Calculated properties

At the HSE06 level, Rb2In2As2O (C2/m) shows a mean separation ⟨d⟩ between rubidium and its 2 closest neighbors of 3.115 Å.